hybrid DFT (HSE06) gives a Ge-site vacancy (VGe) in yavapaiite-type BaGe(PO₄)₂ a (2-/3-) defect level above the top of the valence band of 2.87 eV, a (2-/3-) defect level below the bottom of the conduction band of 3.67 eV, a (3-/4-) defect level above the top of the valence band of 3.26 eV and a (3-/4-) defect level below the bottom of the conduction band of 3.28 eV.